DFT results

[r²SCAN] Fr2PbTl2 in #15: n(Pb 6p) per atom summed over filled states = 2.8, occupied Pb 6p band centre relative to EF = -1.52 eV
[r²SCAN+U] CdO14P4V2 in #2: average Bader charge of Cd = 1.46 e, average Bader charge of V = 2.07 e, average Bader charge of P = 3.90 e, average Bader charge of O = -1.51 e
[HSE] Ag2HgI4 in #111, I monovacancy (V_I): (+/-) transition level above the valence band = 1.19 eV, (+/-) transition level below the conduction band = 0.84 eV
[r²SCAN+U+rVV10] F6NiSn2 in #147: bandgap pressure coefficient αP = -28.3 meV/GPa, calculated band gap volume deformation potential = 0.81 eV, calculated rate of change of the minimum vertical gap with the natural logarithm of volume = 0.81 eV, volume dependence of the magnetic moment, ∂ln m/∂ln V = 0.00, bulk modulus = 28.7 GPa
[r²SCAN+U+rVV10] Br5MnRb2 in #107: principal component of the electric field gradient at the rubidium site = 1.64 ×10²¹ V/m², Rb quadrupolar asymmetry parameter ηQ = 0.04, abs(CQ) for Rb = 5.28 MHz, frequency of the uppermost Rb NQR line = 2.64 MHz, principal component of the electric field gradient at the manganese site = -1.35 ×10²¹ V/m², Mn quadrupolar asymmetry parameter ηQ = 0.00
[r²SCAN] MoNi2Rh2 in #12: shortest Ni–Ni bond length = 2.54 angstrom, shortest Ni–Rh bond length = 2.58 angstrom, shortest Mo–Ni bond length = 2.59 angstrom, shortest Rh–Rh bond length = 2.60 angstrom
[r²SCAN+U] CrLa2MnO6 in #2: shortest Mn–O bond length = 1.93 angstrom, shortest Cr–O bond length = 1.98 angstrom, shortest La–O bond length = 2.41 angstrom
[r²SCAN with spin–orbit coupling] F6NaVZn in #163: V orbital moment for magnetization along the c axis = -0.025 μ_B, orbital moment μL of V with magnetisation parallel to [1 −1 0] = -0.040 μ_B
[r²SCAN+U] V2F7 in C2/c (remark: without LO-TO splitting): top zone-centre optical mode = 774 1/cm
[r²SCAN+rVV10] amorphous Ti62Bi38 oxide (remark: a learned potential made the glass): high-frequency relative permittivity (ε∞) = 5.51, static dielectric constant ε0 = 35.1
[r²SCAN, from the optical spectrum] CsWO3 in Pm-3m: Drude plasma energy ħω_p = 4.98 eV
[r²SCAN] MnCuGa2 in P4/mmm: stiffness coefficient c11 = 167 GPa, stiffness coefficient c12 = 80.5 GPa, stiffness coefficient c13 = 70.4 GPa, stiffness coefficient c33 = 135 GPa, stiffness coefficient c44 = 60.4 GPa, stiffness coefficient c66 = 68.3 GPa
[r²SCAN] CuLi in #221: formation enthalpy = 0.09 eV atom⁻¹
[r²SCAN] CMn2Sc2Si2 in #12, no spin: unit-cell parameter a = 10.19 angstrom, b-axis length = 3.680 angstrom, c-axis lattice parameter = 6.496 angstrom, mass per unit volume = 4.577 g/cm^3, mean NN distance = 2.109 angstrom
[r²SCAN] ILiMnO6 in #149: formation enthalpy = -1.21 eV atom⁻¹
[r²SCAN] B2CaO6Sn in #148: bulk modulus K = 129 GPa
[r²SCAN] Zn5Zr in #65: DOS(EF) = 0.34 per eV per atom
[HSE12] Ni6SbSn in #187: volume = 12.3 Å^3/atom
[LDA] NTi: net magnetic moment μ = 0.00 μ_B/atom
[r²SCAN+rVV10] BaBr6Cs2In2 in #12: CBM effective mass = 0.91 m_e
[r²SCAN+U] U2(C2O4)F6·2H2O in #15: n(U 6d) per atom summed over filled states = 1.2, mean energy of the filled uranium 6d states measured from the valence band edge = -5.46 eV, n(U 5f) per atom summed over filled states = 2.5, mean energy of the filled uranium 5f states measured from the valence band edge = -0.85 eV, n(H 1s) per atom summed over filled states = 0.3, mean energy of the filled hydrogen 1s states measured from the valence band edge = -7.78 eV
[BEEF-vdW] Ga2In in #139: volume = 22.7 Å^3/atom
[r²SCAN+rVV10 with HSE06 band edges] Ca3WO6(001) [P21/c]/CuGaS2(101) [I-42d] interface: VBO (film − the substrate) = -2.64 eV, CBO (film − the substrate) = -0.200 eV
[r²SCAN+rVV10] Cs2S6Sc2U in #12: electron effective mass along b = 2.3 m_e, electron mass parallel to the a-axis = 2.7 m_e
[r²SCAN shifted to the HSE06 gap] Ag2AsBiNa4 in #38: long-wavelength index of refraction = 3.32, high-frequency dielectric constant = 11.0, index of refraction at 589 nm = 4.12, zero-frequency electronic birefringence Δn(0) = 0.777, birefringence (λ = 589 nm) = 1.677, direct absorption edge (α = 1 μm⁻¹) = 1.40 eV
[strained cells' stresses (r²SCAN)] CoScTe in #216: longitudinal modulus M passed to AMSET = 220 GPa
[r²SCAN] ErLi2Se4Sm in #10: energy separation between the two highest valence bands = 0.04 eV
[r²SCAN] Ag2PdZn3 in #123: DOS(EF) = 0.29 per eV per atom
[r²SCAN+rVV10] As5Ga5In2Sb2 in #8, neutral Ga monovacancy (V_Ga) (site 5 of 5), 42-atom cell, from the pure elements (remark: doubtful: it includes the strain energy of another functional's geometry): formation energy = 2.15 eV
[r²SCAN] V4AlC3 MAX phase in P63/mmc: real part ε1 of the complex permittivity for 633 nm light = 2.1, imaginary part of the dielectric function at 633 nm = 23
[r²SCAN+U] Fe2O3 in #12: magnetisation μ0M = 0.00 T, FM stabilisation energy against the most favourable competing order = -103 meV per magnetic atom; vs measured: Fe2O3 (maghemite (γ)): saturation magnetisation 0.528 T
[HSE] KO6PuTi in #163: calculated min. direct gap = 3.13 eV